crystal; symmetry; functional; plasma frequency [eV]; rms Fermi velocity [×10⁵ m/s]; resistivity times mean free path [×10⁻¹⁶ Ω m²]; lowest plasma frequency [eV]; highest plasma frequency [eV]; resistivity times mean free path along best axis [×10⁻¹⁶ Ω m²]
Ba2Au3In5; Ibam; r²SCAN; 3.84; 5.54; 20.2; 3.32; 4.10; 16.5